Calculated properties

Crystal	Space group	Theory	Result
Na4Ni5O10	P-1, triclinic	r2SCAN+U+rVV10	cell volume V 190.6 Å³; number of formula units Z 1
WSb	P63/mmc	DFT-PBE	cell volume V (Z = 2) 87.35 Å³; volume per atom 21.84 Å³